crystal	symmetry	system	theory	remark	result
Na1 Sb2 Sn2	R-3m, no. 166	-	r2SCAN+rVV10	-	nearest-neighbour Sn–Sb distance 2.88 Å; nearest-neighbour Na–Sb distance 3.27 Å
Ca3PtAl3	C2/m	-	r2SCAN	-	ρλ along the worst axis 41.0 ×10⁻¹⁶ Ω m²
BaGeF6 (barium hexafluorogermanate)	Fm-3m, no. 225	-	HSE06	-	calculated electronic band gap 8.67 eV
Hf11 Pt1 S24	P-31m, no. 162	-	HSE06+D3	-	density 6.44 g/cm^3; energy relative to competing phases 29 meV/atom
InGaZnO4 (IGZO)	P2/m, no. 10	pair made of Sn substituting for Ga and a Ga vacancy, an ordered alloy	HSE06	shallow levels aren't counted	lowest stable charge state q_min -2 e
Au1 Ga1 Sc2	P4/mmm, no. 123	-	r2SCAN	-	L* value 72; redness (a*) 0.00; CIELAB b* 0.00; C*_ab 1
As1 K2 Te2	Pnma, no. 62	-	r2SCAN+rVV10	-	effective hole mass parallel to b 0.27 m_e; hole mass along the a-axis 2.9 m_e; effective mass of holes in the c direction 3.2 m_e
Mg3HgZnS5	R3m	+0.5% biaxial strain in the (11-20) plane	PBEsol	-	E_strain 0.300 meV/atom; average in-plane normal stress (+ tensile, − compressive) 0.481 GPa
CuZnTi(PO4)3	R3c	-	r2SCAN	-	Cu 3d orbital occupancy per atom 8.8; occupied Cu 3d band center relative to the valence band maximum -3.56 eV; Zn 3d orbital occupancy per atom 10; occupied Zn 3d band center relative to the valence band maximum -4.44 eV; Ti 3d orbital occupancy per atom 1.9; occupied Ti 3d band center relative to the valence band maximum -4.21 eV
Ba1 Fe2 Se3	Pm, no. 6	at 300 K	r2SCAN+rVV10	-	κ_L 0.50 W/mK; lattice contribution to thermal conductivity in the isotopically pure limit 0.50 W/mK; κ_L at 100 nm grain size 0.47 W/mK; lattice thermal diffusivity α_L 0.31 mm²/s; isochoric heat capacity per unit volume 1.60 MJ/(m³ K); heat-capacity-weighted phonon–phonon linewidth in per cent of frequency 6.3
Cd3 Mg2 S5	Imm2, no. 44	neutral S vacancy (next to 3 Cd and 1 Mg), 30-atom cell	r2SCAN	-	average nearest-neighbor outward relaxation at the defect site -0.301 Å; max. displacement of host atoms 0.563 Å
Au1 Ba1 Pd1 Zn1	R3m, no. 160	-	r2SCAN	-	hyperbolic window width 0.00 eV; ⟨ε_2^inter⟩ (800–2500 nm) 37